Simulation summary

[r2SCAN+rVV10 and r2SCAN] rhombohedral InZnAsTe (R3m): average electronic contribution to the dielectric constant = 10.18
[DFT-r2SCAN] InSe3 (P1): average electronic contribution to the dielectric constant = 8.10, average total dielectric constant (electronic + ionic) = 12.0, mean energy ⟨ħω⟩ of the polar phonon modes = 14 meV, mean energy of the phonon modes ⟨Eph⟩ = 16 meV